Calculated properties

DFT-PBEsol gives Al5GaAs5Se in P1 a unit cell volume (12 atoms) of 220.1 Å³. PET-OMat-S (machine-learned potential) gives InFe5 in P-3m1 a unit-cell volume of 78.50 Å³ and a number of atoms in the cell of 6. DFT-r2SCAN predicts that TaKSe3 in Pm-3m has a volume of the conventional unit cell (5 atoms) of 131.4 Å³. OFR2 gives AlV in Cmmm a unit-cell volume of 55.49 Å³ and a number of formula units Z of 2.